Ag2Al4Ga [R-3m, #166], Cd_Ag defect, 1/8 substitution by DFT-HSE06 => electronic DOS in a window of about ±0.4 eV centered on the Fermi energy 0.285 states/eV per atom
Li2AuTl [F-43m] by DFT-r2SCAN => NN Li–Au separation 2.85 Å, NN Li–Tl separation 2.85 Å
TiSi/ZnS (001) by DFT-r2SCAN => energy per unit interface area 0.21 J m⁻²
Ni9ScZr2 [P4/mmm, #123] by DFT-r2SCAN => volume per atom 13 Å^3/atom
CoLi4 [I4/m, #87] by DFT-HSE06 (remark: without LO-TO splitting) => highest-frequency Γ mode without LO–TO splitting 374 cm-1
CNbSe2V [P3m1, #156] by r²SCAN+rVV10 => niobium 4d occupation number per atom 4.1, vanadium 3d occupation number per atom 3.8, DOS-weighted average of E − E_F over occupied V 3d states -2.87 eV, carbon 2p occupation number per atom 3.3, DOS-weighted average of E − E_F over occupied C 2p states -4.43 eV, selenium 4p occupation number per atom 4.3
LiS2Yb [R-3m, #166] by DFT-r2SCAN => fractional change in magnetic moment per fractional change in volume -0.02, inverse volume compressibility 49.7 GPa
Cu4S4Zr [I-42m, #121] by DFT-PBEsol (remark: doubtful) => linear birefringence (e-ray index minus o-ray index) -0.039